Al2 As4 Ca1 Sr2 [C2/m] was studied in r2SCAN+SOC (remark: The undoped crystal's own electrons and holes change the coefficient by 10 μV/K or more up to 10¹⁸ per cm³ at 600 K and up to 10¹⁹ at 900 K, and the second set's often at heavier doping and lower temperature too. Those values, of which some even have their sign reversed, hang on the gap, and on giving electrons and holes the same relaxation time. r2SCAN usually makes a gap too narrow. HSE06 gives these bands a gap of 0.78 eV), where its intrinsic Seebeck coefficient at 300 K with DOS scattering equals -754 μV/K, its intrinsic Seebeck coefficient at 600 K with DOS scattering equals -410 μV/K and its intrinsic Seebeck coefficient at 900 K with DOS scattering equals -291 μV/K.
Within HSE06+SOC, Ga1 Ir1 Ru1 Ti1 [F$\bar{4}$3m] is found to have an intrinsic Seebeck coefficient at 300 K with DOS scattering of 855 μV/K, an intrinsic Seebeck coefficient at 600 K with DOS scattering of 433 μV/K and an intrinsic Seebeck coefficient at 900 K with DOS scattering of 298 μV/K.